rhombohedral Ga5N3P2 (#160) by HSE06 -> electronic density of states near the Fermi level (within about 0.4 eV) 0.032 states/eV per atom
triclinic PtLi3NaO4 (#1), Cm ordered phase, 54% dissimilar pairs by PBEsol -> electronic density of states near the Fermi level (within about 0.4 eV) 0.677 states/eV per atom, energy per atom referenced to the Cm-ordered phase with 58% unlike pairs 51.57 meV/atom
monoclinic SnSTe (#6), Pm ordered phase, 63% dissimilar pairs by rev-vdW-DF2 (remark: doubtful: a label or description may not fit the structure that was computed) -> electronic density of states near the Fermi level (within about 0.4 eV) 0.319 states/eV per atom, energy relative to the ordered Aem2 structure -48.70 meV/atom
Fe2Ru9Pd (P4/mmm) by rMS-RPBEl -> electronic density of states near the Fermi level (within about 0.4 eV) 1.062 states/eV per atom, degree of spin polarisation around EF -3.29 %, largest local magnetic moment (spin contribution) 2.272 Bohr magnetons
tetragonal Pt9Ti2Ge (#123) by HSEsol -> electronic density of states near the Fermi level (within about 0.4 eV) 0.265 states/eV per atom
gamma-Nb4N3 (#139) by r2SCAN -> electronic density of states near the Fermi level (within about 0.4 eV) 0.379 states/eV per atom
orthorhombic NiHfGe (#62), in the TiNiGe lattice by rSCAN -> electronic density of states near the Fermi level (within about 0.4 eV) 0.316 states/eV per atom
hexagonal Ni4YB (#191), under an applied pressure of 7.5 GPa by LDA -> electronic density of states near the Fermi level (within about 0.4 eV) 0.544 states/eV per atom
CoMn (P-3m1) by PBEsol -> electronic density of states near the Fermi level (within about 0.4 eV) 1.277 states/eV per atom, degree of spin polarisation around EF 18.87 %, largest local magnetic moment (spin contribution) 2.442 Bohr magnetons
Ba2AgIn2O6 (C2/m) by r2SCAN -> electronic density of states near the Fermi level (within about 0.4 eV) 0.211 states/eV per atom
monoclinic Mo2WGe3Si3 (#8), Mo-site vanadium (next to 6 Ge and 4 Si), 1/6 substitution by r2SCAN -> electronic density of states near the Fermi level (within about 0.4 eV) 0.211 states/eV per atom
ZrTi3Zn8 (P3m1), neutral Ti vacancy (next to 1 Ti, 12 Zn and 3 Zr), 36-atom cell by HSEsol -> electronic density of states near the Fermi level (within about 0.4 eV) 0.369 states/eV per atom, degree of spin polarisation around EF -5.03 %, net μ_spin per cell 14.92 Bohr magnetons, largest local magnetic moment (spin contribution) 1.468 Bohr magnetons
trigonal In3CuCa3Si2 (#157), neutral interstitial O, 27 atoms per supercell by LDA -> electronic density of states near the Fermi level (within about 0.4 eV) 0.305 states/eV per atom
hexagonal Ni3N (#182), neutral native N interstitial, 24 atoms per supercell by PBEsol -> electronic density of states near the Fermi level (within about 0.4 eV) 0.589 states/eV per atom
trigonal La3N2S (#164), neutral vacancy on the N sublattice, 24 atoms per supercell by SCAN+rVV10 -> electronic density of states near the Fermi level (within about 0.4 eV) 0.385 states/eV per atom
tetragonal Sn4AgPt3La2 (#115), neutral vacancy on the Pt sublattice (5-fold site), 30 atoms per supercell by PBEsol -> electronic density of states near the Fermi level (within about 0.4 eV) 0.494 states/eV per atom
Mg3CdCu6Si2 (P3m1) by r2SCAN (remark: doubtful) -> electronic density of states near the Fermi level (within about 0.4 eV) 0.210 states/eV per atom
USiO4 (I41/amd) by PBEsol (remark: doubtful) -> electronic density of states near the Fermi level (within about 0.4 eV) 0.954 states/eV per atom, degree of spin polarisation around EF 99.15 %
tetragonal SnFe2Mn (#123) by TASK -> electronic density of states near the Fermi level (within about 0.4 eV) 0.738 states/eV per atom, degree of spin polarisation around EF -47.04 %, largest local magnetic moment (spin contribution) 3.917 Bohr magnetons
hexagonal Rh6CaGe3Sb (#187), Ge-site In, 1/9 substitution by r2SCAN+rVV10+SOC -> electronic density of states near the Fermi level (within about 0.4 eV) 0.401 states/eV per atom
triclinic In4Au5AgSb4 (#2), biaxially strained by +0.5% in the (100) plane by PBEsol -> electronic density of states near the Fermi level (within about 0.4 eV) 0.382 states/eV per atom, E(ε) − E(0) 0.263 meV/atom, mean in-plane normal stress in the tension-positive convention 0.442 GPa
trigonal Si3C (#156), under an applied pressure of 6 GPa by GFN1-xTB (tight binding) -> electronic density of states near the Fermi level (within about 0.4 eV) 0.264 states/eV per atom
Al8C3N4 (R-3m), Br substituting for N (site 2 of 2), 25% Br by revTPSS -> electronic density of states near the Fermi level (within about 0.4 eV) 0.124 states/eV per atom
monoclinic NiCo2Fe3Mn6 (#8), biaxially strained by +1.5% in the (001) plane by r2SCAN -> electronic density of states near the Fermi level (within about 0.4 eV) 1.303 states/eV per atom, E(ε) − E(0) 7.377 meV/atom, mean in-plane normal stress in the tension-positive convention 7.499 GPa
ε-TaN (#189), N-site H, 1/18 substitution by r2SCAN-L -> electronic density of states near the Fermi level (within about 0.4 eV) 0.172 states/eV per atom
spinel TiFe2O4 (#227) by WC -> electronic density of states near the Fermi level (within about 0.4 eV) 0.488 states/eV per atom, degree of spin polarisation around EF -99.73 %, largest local magnetic moment (spin contribution) 3.478 Bohr magnetons [lab value: TiFe2O4 (phase not stated): ordered moment 4.2 μB (for Fe, 4.2 K)]
triclinic Ni5Rh4Fe4 (#2), neutral Ni on the Rh site, 26 atoms per supercell by r2SCAN -> electronic density of states near the Fermi level (within about 0.4 eV) 0.672 states/eV per atom, degree of spin polarisation around EF -42.87 %, net μ_spin per cell 39.15 Bohr magnetons, largest local magnetic moment (spin contribution) 3.273 Bohr magnetons
orthorhombic Mn6CrTi5 (#71), under an applied pressure of 5 GPa by vdW-DF-C09 -> electronic density of states near the Fermi level (within about 0.4 eV) 0.902 states/eV per atom
monoclinic Sn3Ge2Si7 (#8) by MS-PBEl -> electronic density of states near the Fermi level (within about 0.4 eV) 0.094 states/eV per atom
monoclinic PdTe2Se3 (#6) by PBEsol -> electronic density of states near the Fermi level (within about 0.4 eV) 0.386 states/eV per atom, Voigt–Reuss–Hill shear modulus 21.34 GPa, modulus of elasticity (Hill average) 55.65 GPa, largest normal-mode wavenumber at the simulation cell's Brillouin-zone center 212.3 cm⁻¹, νH 0.304, longitudinal acoustic velocity (polycrystalline average) 3.321 km/s
V3NbHf2N6 (P3m1) by PBEsol -> electronic density of states near the Fermi level (within about 0.4 eV) 0.628 states/eV per atom
orthorhombic Zn6Co3Ta2Hf (#35) by HSE06 -> electronic density of states near the Fermi level (within about 0.4 eV) 0.384 states/eV per atom